Simulation summary

compound & symmetry & system & theory & remark & surface energy [J m-2] \\
\hline
Y3Se4 & Cmmm & (201) surface & r2SCAN meta-GGA & - & 0.49 \\
rhombohedral AgCrTe$_2$(11$\bar{2}$0) surface & R$\bar{3}$m & 7.9 Å film & r2SCAN meta-GGA & - & 0.43 \\
orthorhombic K$_2$LiGaAs$_2$(110) surface & Cmce & 9.6 Å film & HSE06 hybrid DFT & - & 0.41 \\
rhombohedral La$_2$Ni$_3$Ru(10$\bar{1}$1) surface & R$\bar{3}$m & outermost layer a half layer of Ni, subsurface La & r2SCAN meta-GGA & - & 1.24 \\
HgCd3Te4 & I-42m & (001) surface & r²SCAN+rVV10 & - & 0.34 \\
rhombohedral CdHgZn$_3$Te$_5$(11$\bar{2}$0) surface & R3m & 6.6 Å film & PET-OMat-S (machine-learned potential) & - & 0.19 \\
monoclinic FeAs$_4$(110) surface & C2/m & 10.5 Å film & HSE12s & doubtful: it includes the strain energy of another functional's geometry & 1.65 \\
trigonal BaMg$_2$P$_2$(10$\bar{1}$1) surface & P$\bar{3}$m1 & - & r²SCAN+rVV10 & - & 0.64 \\